First-principles data

CuScSe2 in P3m1 / PBEsol, for one domain at 0 K / size of the longitudinal piezoelectric coefficient d along c 1.3 pC/N
NaTmTi2O6 in Pmn21 / r2SCAN+rVV10, for one domain at 0 K / size of the longitudinal piezoelectric coefficient d along c 5.5 pC/N
Ga2SnSiS6 in P1 / r2SCAN+rVV10, for one domain at 0 K / size of the longitudinal piezoelectric coefficient d along c 8.1 pC/N
La3CuGeS7 in P63 / r2SCAN, for one domain at 0 K / size of the longitudinal piezoelectric coefficient d along c 14.0 pC/N
LiAlTe2 in I-42d / r2SCAN+rVV10, for one domain at 0 K / size of the longitudinal piezoelectric coefficient d along c 0.0 pC/N